Calculated properties

La4Cd4SiGe3 (C2) / PBEsol / DOS near E_F (about ±0.4 eV): 0.557 states/eV per atom / modulus of rigidity (Hill average): 39.58 GPa / VRH Young's modulus: 100.0 GPa / ν_VRH: 0.264 / polycrystalline P-wave velocity: 4.202 km s⁻¹ / polycrystalline transverse sound velocity: 2.381 km s⁻¹
Ta6Pd7 (R-3m), on the lattice of Ta6Ni7 / HSE06 / DOS near E_F (about ±0.4 eV): 0.658 states/eV per atom
ScRhPt2 (P4/mmm) / SOGGA11 / DOS near E_F (about ±0.4 eV): 0.827 states/eV per atom
ordered Ba5In0.5Ga0.5 (I4/mmm) / r2SCAN / DOS near E_F (about ±0.4 eV): 1.361 states/eV per atom / max. Γ phonon freq. (computed cell): 101.6 cm^-1 / ΔH_mix relative to Ba5Ga (P4/mmm) and Ba5In (P4/mmm): 4.204 meV/atom